Nb15In in Pm-3m
functional: r2SCAN
E_above_hull: 6 meV per atom
cohesive energy: 6.19 eV/atom
N(EF): 1.15 per eV per atom
bare electronic specific heat coefficient γ: 43.5 mJ/(mol K²)
crystallographic density Dx: 8.58 g/cm^3

InO4Ru in P2/c, No. 13
functional: r2SCAN
S_vib(50 K): 5.4 J/(mol K)
S_vib(100 K): 24.6 J/(mol K)
S_vib(200 K): 69.0 J/(mol K)
S_vib(298 K): 109.2 J/(mol K)
S_vib(600 K): 198.6 J/(mol K)
S_vib(1000 K): 271.2 J/(mol K)

In21Pd10Th4 in C2/m, No. 12
functional: r2SCAN
E_above_hull: 3 meV per atom
cohesive energy: 3.86 eV/atom
N(EF): 0.29 per eV per atom
bare electronic specific heat coefficient γ: 24.1 mJ/(mol K²)
crystallographic density Dx: 9.72 g/cm^3
DFT+SOC formation energy: -0.568 eV/atom

Au3Ni8Pd in P-6m2, No. 187
functional: PBEsol+DMFT
electronic heat capacity coefficient: 190.7 mJ/(mol K²)

LaCo3Ge2 in P63/mmc
functional: r2SCAN
E_above_hull: 65 meV per atom
cohesive energy: 4.69 eV/atom
N(EF): 0.91 per eV per atom
bare electronic specific heat coefficient γ: 12.90 mJ/(mol K²)
crystallographic density Dx: 7.68 g/cm^3

Cu2Al3 with 4/8 of the Cu sublattice occupied by Pd
functional: r2SCAN
(V_compound − V_elements)/V_elements: 3.17 %
formation enthalpy: -0.522 eV/atom
E_hull (compound itself excluded from the hull): -0.021 eV/atom

BaCu2CoSe4 in Ama2
functional: r2SCAN
E_above_hull: 69 meV per atom
cohesive energy: 3.83 eV/atom
N(EF): 0.61 per eV per atom
bare electronic specific heat coefficient γ: 11.44 mJ/(mol K²)
crystallographic density Dx: 5.41 g/cm^3

F6MgPd in R-3, No. 148
functional: r2SCAN
Cv(50 K): 24.0 J/(mol K)
Cv(100 K): 69.6 J/(mol K)
Cv(200 K): 129.6 J/(mol K)
Cv(298 K): 159.2 J/(mol K)
Cv(600 K): 187.2 J/(mol K)
Cv(1000 K): 195.2 J/(mol K)

FeLaP2Ru in I-4m2, No. 119, (100) facet, 3.9 Å thick film
functional: PBEsol+DMFT
electronic heat capacity coefficient: 49.055 mJ/(mol K²)

AlCo2Si in P4/mmm, No. 123
functional: PBEsol+DMFT
electronic heat capacity coefficient: 21.776 mJ/(mol K²)

YbOCl in R-3m
functional: r2SCAN+rVV10
S_vib(50 K): 6.3 J/(mol K)
S_vib(100 K): 22.8 J/(mol K)
S_vib(200 K): 54.6 J/(mol K)
S_vib(298 K): 78.6 J/(mol K)
S_vib(600 K): 126.9 J/(mol K)
S_vib(1000 K): 164.1 J/(mol K)

Gd3O6Ti in R-3, No. 148
functional: PET-OMat, harmonic, on a structure that the potential relaxed and DFT didn't
first phononic band gap edge ratio from a machine-learned interatomic potential (upper/lower, 1 when there is no gap): 1.13
zero-point energy from a machine-learned potential: 51.2 meV per atom
vibrational contribution to the entropy at T = 298 K (ML potential): 238 J/(mol K)

AsNOPa2 in P3m1, No. 156
functional: r2SCAN
E_above_hull: 0.0 meV per atom
cohesive energy: 6.98 eV/atom
N(EF): 0.23 per eV per atom
bare electronic specific heat coefficient γ: 2.70 mJ/(mol K²)
crystallographic density Dx: 10.56 g/cm^3
DFT+SOC formation energy: -2.357 eV/atom

FeIr4Ru4 in I4/mmm, No. 139, (110) facet, 11.3 Å thick film
functional: PBEsol+DMFT
electronic heat capacity coefficient: 50.247 mJ/(mol K²)

AlAsCa in Pnma, No. 62
functional: r2SCAN
E_above_hull: 84 meV per atom
cohesive energy: 3.75 eV/atom
N(EF): 0.08 per eV per atom
bare electronic specific heat coefficient γ: 0.57 mJ/(mol K²)
crystallographic density Dx: 3.31 g/cm^3

CNb2 in Pnnm, No. 58
functional: PBEsol+DMFT
electronic heat capacity coefficient: 3.552 mJ/(mol K²)
experiment: CNb2 (orthorhombic): Sommerfeld coefficient = 0.84 mJ/(mol K²) (low-temperature specific heat)

NiPt2Rh in P4/mmm, No. 123
functional: r2SCAN
E_above_hull: 29 meV per atom
cohesive energy: 5.43 eV/atom
N(EF): 1.22 per eV per atom
bare electronic specific heat coefficient γ: 11.52 mJ/(mol K²)
crystallographic density Dx: 16.49 g/cm^3
DFT+SOC formation energy: -0.064 eV/atom

amorphous Si69N16H15 at 2.211 g/cm³
functional: r2SCAN+rVV10
remark: a learned potential made the glass
phonon contribution to the entropy at 300 K: 1.92 k_B per atom
zero-point vibrational energy (ZPVE): 94.8 meV per atom

MoSi2C3 in I-4m2
functional: PBEsol+DMFT
electronic heat capacity coefficient: 10.338 mJ/(mol K²)

La4Ag3In in R-3m
functional: r2SCAN
E_above_hull: 12 meV per atom
cohesive energy: 3.70 eV/atom
N(EF): 0.86 per eV per atom
bare electronic specific heat coefficient γ: 16.32 mJ/(mol K²)
crystallographic density Dx: 7.21 g/cm^3

orthorhombic F6Os
functional: r2SCAN+rVV10
Cv(50 K): 41.3 J/(mol K)
Cv(100 K): 77.7 J/(mol K)
Cv(200 K): 119.0 J/(mol K)
Cv(298 K): 140.0 J/(mol K)
Cv(600 K): 163.8 J/(mol K)
Cv(1000 K): 170.1 J/(mol K)

Nb5PtRu6 in Immm, No. 71
functional: r2SCAN
E_above_hull: 57 meV per atom
cohesive energy: 6.61 eV/atom
N(EF): 0.67 per eV per atom
bare electronic specific heat coefficient γ: 19.1 mJ/(mol K²)
crystallographic density Dx: 11.24 g/cm^3
DFT+SOC formation energy: -0.311 eV/atom

CaAu2Al4Si in P4/nmm
functional: r2SCAN
E_above_hull: 0.0 meV per atom
cohesive energy: 4.06 eV/atom
N(EF): 0.23 per eV per atom
bare electronic specific heat coefficient γ: 4.24 mJ/(mol K²)
crystallographic density Dx: 6.29 g/cm^3
DFT+SOC formation energy: -0.600 eV/atom

Co9ErSi2 in I41/amd, No. 141
functional: r2SCAN
E_above_hull: 92 meV per atom
N(EF): 0.80 per eV per atom
bare electronic specific heat coefficient γ: 22.7 mJ/(mol K²)
crystallographic density Dx: 8.66 g/cm^3
net non-4f magnetic moment: 12.58 μB per formula unit

Mo3Ti4 in Cm, No. 8, (010) plane strained biaxially by -2%
functional: PBEsol+DMFT
electronic heat capacity coefficient: 23.114 mJ/(mol K²)

C2GaMo4Sn in P-6m2, No. 187
functional: r2SCAN
E_above_hull: 110 meV per atom
cohesive energy: 5.52 eV/atom
N(EF): 0.59 per eV per atom
bare electronic specific heat coefficient γ: 11.04 mJ/(mol K²)
crystallographic density Dx: 8.84 g/cm^3
DFT+SOC formation energy: -0.037 eV/atom

GaO5V2 in C2/c, No. 15
functional: r2SCAN+U
S_vib(50 K): 8.0 J/(mol K)
S_vib(100 K): 32.0 J/(mol K)
S_vib(200 K): 91.2 J/(mol K)
S_vib(298 K): 144.0 J/(mol K)
S_vib(600 K): 261.6 J/(mol K)
S_vib(1000 K): 357.6 J/(mol K)

AcNiZn2 in Cmcm, No. 63
functional: r2SCAN
E_above_hull: 0.0 meV per atom
cohesive energy: 3.12 eV/atom
N(EF): 0.46 per eV per atom
bare electronic specific heat coefficient γ: 4.28 mJ/(mol K²)
crystallographic density Dx: 8.66 g/cm^3
DFT+SOC formation energy: -0.339 eV/atom

BaGaMg in P-62m, No. 189
functional: r2SCAN
E_above_hull: 74 meV per atom
cohesive energy: 2.49 eV/atom
N(EF): 0.42 per eV per atom
bare electronic specific heat coefficient γ: 2.97 mJ/(mol K²)
crystallographic density Dx: 4.21 g/cm^3

Rh6Ir2Zn in C2/m
functional: r2SCAN
E_above_hull: 52 meV per atom
cohesive energy: 5.44 eV/atom
N(EF): 1.19 per eV per atom
bare electronic specific heat coefficient γ: 25.11 mJ/(mol K²)
crystallographic density Dx: 14.28 g/cm^3
DFT+SOC formation energy: -0.071 eV/atom

TbCuAs2 in P4/nmm
functional: r2SCAN
E_above_hull: 0.0 meV per atom
N(EF): 0.21 per eV per atom
bare electronic specific heat coefficient γ: 1.96 mJ/(mol K²)
crystallographic density Dx: 8.25 g/cm^3

F2H4N2Si in C2/m, No. 12
functional: a learned potential, harmonic, at constant volume, without any electrons' part, on a structure that the potential relaxed and DFT didn't
lattice specific heat Cv at 298 K (harmonic phonons, ML potential): 98.1 J/(mol K)